[DFT-r2SCAN] Ag2Cu3Al2 (space group C2/m), -1% uniaxial strain along [001] (remark: without LO-TO splitting): top optical phonon = 276 cm-1
[DFT-PBEsol] CsKAgSb (space group P2_1/m), -2.4% biaxial strain in the (001) plane (remark: without LO-TO splitting): top optical phonon = 198 cm-1